Calculated properties

According to DFT (r2SCAN), the lanthanum tin oxide La$_{2}$SnO$_{5}$ (Pnma) has a square root of the a-axis mean-square displacement of O at 298 K of 0.117 Å, an O rms displacement from equilibrium along b, ⟨u_b²⟩^(1/2), at 298 K of 0.093 Å and an O c-axis RMS displacement at 298 K of 0.099 Å.
According to r²SCAN+rVV10, amorphous Ta79La14Al7 oxide (remark: a learned potential made the glass; this method failed its lab check; its conductivities tend to be low) has a thermal conductivity at 300 K from Allen-Feldman theory of 0.628 W/(m·K) and a thermal diffusivity a (T = 300 K) of 0.292 mm²/s.
At the r²SCAN+rVV10 level, C$_{12}$H$_{12}$O$_{3}$SeW (P$\bar{1}$) shows a V/N of 10.7 Å3/atom.
At the DFT (r2SCAN) level, Hf$_{2}$MnPd intermetallic (P4/mmm) shows a Hf 5d partial density of states at the Fermi level per eV per Hf atom of 0.49, a Mn 3d partial density of states at the Fermi level per eV per Mn atom of 0.43 and a Pd 4d partial density of states at the Fermi level per eV per Pd atom of 0.25.
At the DFT (PBEsol) level, CoNi3Ag2 (P2/m) shows a lowest zone-center optical phonon frequency (negative if imaginary) of 75.48 1/cm.
At the hybrid DFT (HSE06) level, La$_{2}$S$_{2}$Se (Immm) shows a calculated E$_{g}$ of 3.04 eV.
According to r²SCAN with HSE06 band edges, the $\mathrm{S_{F}}$ defect in ThNF (thorium nitride fluoride) (R$\bar{3}$m) (growth conditions most conducive to defect formation) has a defect formation energy E^f for a mid-gap Fermi level of 1.57 eV.
According to r²SCAN+rVV10, C$_{4}$H$_{4}$N$_{8}$ (P2$_{1}$/c) has an E_above_hull of 451 meV atom⁻¹, an energy of cohesion of 4.61 eV/atom and a mass density of 1.73 g/cm^3.
At the r²SCAN with spin–orbit coupling level, CrCoNiRh (Pmmm) shows a total spin magnetisation (μ₀M_spin) of 0.06 T.
At the r²SCAN shifted to the HSE06 gap level, Cs8Ta6O19 (I4/m) shows an optical absorption edge at 1 μm⁻¹ (direct transitions only) of 5.50 eV, a calculated absorption onset relative to the band gap of 0.47 eV, an optical absorption edge at 10 μm⁻¹ (direct transitions only) of 5.62 eV, a direct contribution to the absorption coefficient at 589 nm of 0.00 per μm and a theoretical maximum power conversion efficiency of a 0.5 μm thick solar cell from direct absorption of 0.0 %.
According to DFT (r2SCAN), the barium gallium germanide BaGa$_{12}$Ge$_{4}$ (Im$\bar{3}$) has a quadrupole asymmetry parameter for germanium of 0.00, a Ge NQCC (absolute value) of 7.16 MHz and a highest Ge NQR frequency of 1.19 MHz.
According to r²SCAN+rVV10, the calcium tin nitride CaSn$_{2}$N$_{2}$ (R$\bar{3}$m) (calculated at 300 K) has a cubic force at classical thermal amplitudes (% of harmonic) of 17, a four-phonon percentage of the total scattering rate of heat-carrying phonons of 4 and a percentage contribution of tunneling to thermal conductivity of 1.
At the r²SCAN+U level, the nickel chromium oxide NiCr$_{3}$O$_{6}$ (Pc) shows a mass density of 5.37 g/cm^3, an energy above the lowest-energy combination of other phases of 30 meV atom⁻¹ and a DOS at the Fermi level of 0.32 per eV per atom.
According to r²SCAN+rVV10, SrS$_{2}$ (strontium disulfide) (Immm) has a ⟨V$_{Bader}$⟩(Sr) of 19.1 Å^3 and a ⟨V$_{Bader}$⟩(S) of 29.8 Å^3.
According to r²SCAN+rVV10, the vanadium telluride VTe$_{3}$ (Cmcm) has a magnetic moment of 0.00 μB per atom.
According to r²SCAN+rVV10, S$_{4}$Se$_{6}$Ti$_{2}$V$_{3}$ (P3m1) (remark: without LO-TO splitting) has an ω$_{max}$(Γ) of 398 1/cm.
At the DFT (r2SCAN) level, the (111) surface of Y2Cu2Ag (Cmmm) shows a surface energy per unit area of 1.16 J m-2.
According to HSE06 with spin–orbit coupling, electron carriers in AsBiS$_{3}$ (Pnma) has a Seebeck coefficient S at T = 900 K and doping concentration 1e+18 cm⁻³ of -613 μV/K, a Seebeck coefficient S at T = 900 K and doping concentration 1e+19 cm⁻³ of -419 μV/K, a Seebeck coefficient S at T = 900 K and doping concentration 1e+20 cm⁻³ of -228 μV/K and a Seebeck coefficient S at T = 900 K and doping concentration 1e+21 cm⁻³ of -80 μV/K.
According to DFT (r2SCAN), Zr$_{3}$Ti$_{4}$ intermetallic (P6$_{3}$/m) has a ΔH$_{f}$ of 0.06 eV/atom.
At the r²SCAN with HSE06 band edges level, the $\mathrm{Ge_{Sn}}$ defect in GeO$_{4}$Sn (Cmmm) shows a no-phonon line energy for electron trapping by the defect in charge state +1 of 2.39 eV, an E$_{rel}$ (e⁻ capture at q = +1) of 1.18 eV, a ⟨ħω⟩ (e⁻ capture, initial q = +1) of 56 meV, a S (Huang–Rhys, lower bound) for e⁻ capture at q = +1 of 21.1, a classical ΔE$_{b}$ for nonradiative electron capture at charge +1 of 0.31 eV and an emission peak energy for radiative electron capture in charge state +1 of 1.21 eV.
According to DFT (r2SCAN), Hf2Ni3Pt3 (Pmmm) has a V/N of 14.5 Å3/atom.
According to DFT (r2SCAN), the $\mathrm{V_{S}}^{0}$ defect in PdS$_{2}$O$_{7}$ (palladium(II) disulfate) (P2$_{1}$/c) (4e site (0.28, 0.69, 0.58), under S-rich conditions) has a formation energy of 7.56 eV.
According to DFT (r2SCAN), Ba$_{2}$Sc$_{3}$Sn$_{4}$ intermetallic (P2$_{1}$/c) has a ΔH$_{f}$ of -0.71 eV/atom.
According to r²SCAN with spin–orbit coupling, electron carriers in sodium lithium aluminum fluoride Na$_{2}$LiAlF$_{6}$ (P2$_{1}$/c) has a Seebeck coefficient S at T = 900 K and doping concentration 1e+18 cm⁻³ of -568 μV/K, a Seebeck coefficient S at T = 900 K and doping concentration 1e+19 cm⁻³ of -371 μV/K and a Seebeck coefficient S at T = 900 K and doping concentration 1e+20 cm⁻³ of -184 μV/K.
According to DFT (r2SCAN), V3Fe4Ga (R-3m) has a V 3d orbital occupancy per atom of 3.9, a DOS-weighted average of E − E$_{F}$ over occupied V 3d states of -2.44 eV, a Fe 3d orbital occupancy per atom of 6.7, a DOS-weighted average of E − E$_{F}$ over occupied Fe 3d states of -2.91 eV, a Ga 4s orbital occupancy per atom of 1.3 and a DOS-weighted average of E − E$_{F}$ over occupied Ga 4s states of -7.78 eV.
At the hybrid DFT (HSE06) level, the $\mathrm{As_{C}}$ defect in diamond (carbon) shows a net spin magnetic moment m$_{s}$ at defect charge +1 of 0 μ_B and a net spin magnetic moment m$_{s}$ at defect charge 0 of 1 μ_B.
At the DFT (r2SCAN) level, the yttrium copper oxide YCuO$_{3}$ (Pnma) shows a m$_{h}$* along b of 2.7 mₑ, a hole effective mass along [001] of 2.9 mₑ and a hole effective mass along a of 4.5 mₑ.
According to r²SCAN+rVV10, C$_{8}$H$_{8}$Br$_{2}$N$_{2}$O$_{3}$ (Cc) has a shear modulus of 6.7 GPa, an E-modulus of 17.4 GPa, a Poisson's ratio of 0.31, a mass density of 2.26 g/cm^3, a modulus of hydrostatic compression of 14.1 GPa and an A^U of 0.64.
At the DFT (r2SCAN) level, Y4InSi (P21/m) shows an interstitial electron count per f.u. of 0.24.
According to DFT (r2SCAN), PdAu4Zn5 (P4/mmm) has a mean Bader charge on palladium atoms of -0.48 e, a mean Bader charge on gold atoms of -0.63 e and a mean Bader charge on zinc atoms of 0.60 e.
According to DFT (r2SCAN), the cesium thallium molybdenum oxide CsTlMo$_{2}$O$_{8}$ (P$\bar{3}$m1) has a density of states effective mass for electrons of 15 mₑ, a 300 K effective density of conduction-band states N$_{C}$ of 1.5e+21 per cm³, a gap to the next-higher conduction band of 1.16 eV, an effective mass (holes) of 4.9 mₑ, a valence-band density-of-states effective mass of 16 mₑ and a hole effective density of states (Nv) at 300 K of 1.6e+21 per cm³.
According to r²SCAN+rVV10, ThN (110) (Fm$\bar{3}$m)/W (110) (Im$\bar{3}$m) has an ideal work of separation (W$_{sep}$) of 3.02 J m-2, a minimum distance across the interface d$_{min}$ of 1.98 Å and a work function difference (ThN minus W) of -1.92 eV.